Ga4 Pd2 Y3 (C2/m)
functional: DFT-r2SCAN
convex hull distance ΔE_hull: 89 meV per atom
cohesive energy of the solid: 4.34 eV atom⁻¹
density of states at the Fermi level: 0.49 per eV per atom
bare linear specific-heat coefficient γb: 10.35 mJ/(mol K²)
ρ: 6.87 g/cm³

In1 Pd3 Pt2 (P2_1/m)
functional: DFT-r2SCAN
convex hull distance ΔE_hull: 23 meV per atom
cohesive energy of the solid: 4.67 eV atom⁻¹
density of states at the Fermi level: 0.79 per eV per atom
bare linear specific-heat coefficient γb: 11.10 mJ/(mol K²)
ρ: 14.52 g/cm³
energy of formation including the spin-orbit interaction: -0.313 eV atom⁻¹

CsCl-type YSb (Pm-3m)
functional: r²SCAN+rVV10
convex hull distance ΔE_hull: 438 meV per atom
cohesive energy of the solid: 4.54 eV atom⁻¹
density of states at the Fermi level: 0.52 per eV per atom
bare linear specific-heat coefficient γb: 2.46 mJ/(mol K²)
ρ: 6.45 g/cm³
energy of formation including the spin-orbit interaction: -0.971 eV atom⁻¹
expt.: YSb (Fm-3m): cohesive energy = 911 kJ/mol, or 4.72 eV per atom (heats of formation), density = 5.97 g/cm³ (298 K); YSb (NaCl type, Fm-3m): formation enthalpy = -53 kcal/mol

Co3 Fe3 Si2 (Pmmm)
functional: DFT-r2SCAN
convex hull distance ΔE_hull: 65 meV per atom
cohesive energy of the solid: 5.01 eV atom⁻¹
density of states at the Fermi level: 0.26 per eV per atom
bare linear specific-heat coefficient γb: 4.96 mJ/(mol K²)
ρ: 7.62 g/cm³

B1 Fe1 Ni2 (Pnma)
functional: DFT-r2SCAN
convex hull distance ΔE_hull: 37 meV per atom
cohesive energy of the solid: 5.24 eV atom⁻¹
density of states at the Fermi level: 0.53 per eV per atom
bare linear specific-heat coefficient γb: 5.00 mJ/(mol K²)
ρ: 8.02 g/cm³

La1 N3 W1 (P4/mbm)
functional: DFT-r2SCAN
convex hull distance ΔE_hull: 56 meV per atom
cohesive energy of the solid: 6.42 eV atom⁻¹
density of states at the Fermi level: 0.20 per eV per atom
bare linear specific-heat coefficient γb: 2.30 mJ/(mol K²)
ρ: 9.54 g/cm³
energy of formation including the spin-orbit interaction: -1.155 eV atom⁻¹

Ga5 Hf1 Ru6 (Cmmm)
functional: DFT-r2SCAN
convex hull distance ΔE_hull: 0.0 meV per atom
cohesive energy of the solid: 5.32 eV atom⁻¹
density of states at the Fermi level: 0.78 per eV per atom
bare linear specific-heat coefficient γb: 22.0 mJ/(mol K²)
ρ: 11.18 g/cm³
energy of formation including the spin-orbit interaction: -0.463 eV atom⁻¹

In3 La1 Rh1 (Pnma)
functional: DFT-r2SCAN
convex hull distance ΔE_hull: 37 meV per atom
cohesive energy of the solid: 3.96 eV atom⁻¹
density of states at the Fermi level: 0.52 per eV per atom
bare linear specific-heat coefficient γb: 6.10 mJ/(mol K²)
ρ: 8.10 g/cm³

As2 Ge1 Pd8 (C2/m)
functional: DFT-r2SCAN
convex hull distance ΔE_hull: 12 meV per atom
cohesive energy of the solid: 4.25 eV atom⁻¹
density of states at the Fermi level: 0.36 per eV per atom
bare linear specific-heat coefficient γb: 9.2 mJ/(mol K²)
ρ: 10.6 g/cm³

Pt2 Sc3 Sn3 (P-62m)
functional: DFT-r2SCAN
convex hull distance ΔE_hull: 49 meV per atom
cohesive energy of the solid: 5.11 eV atom⁻¹
density of states at the Fermi level: 0.44 per eV per atom
bare linear specific-heat coefficient γb: 8.24 mJ/(mol K²)
ρ: 8.97 g/cm³
energy of formation including the spin-orbit interaction: -0.943 eV atom⁻¹

Au2 In5 Zr4 (P2/m)
functional: DFT-r2SCAN
convex hull distance ΔE_hull: 55 meV per atom
cohesive energy of the solid: 4.25 eV atom⁻¹
density of states at the Fermi level: 0.50 per eV per atom
bare linear specific-heat coefficient γb: 13.0 mJ/(mol K²)
ρ: 9.42 g/cm³
energy of formation including the spin-orbit interaction: -0.488 eV atom⁻¹

Al1 Ir1 La1 (Pbcm)
functional: DFT-r2SCAN
convex hull distance ΔE_hull: 0.0 meV per atom
cohesive energy of the solid: 5.77 eV atom⁻¹
density of states at the Fermi level: 0.45 per eV per atom
bare linear specific-heat coefficient γb: 3.18 mJ/(mol K²)
ρ: 9.20 g/cm³
energy of formation including the spin-orbit interaction: -0.872 eV atom⁻¹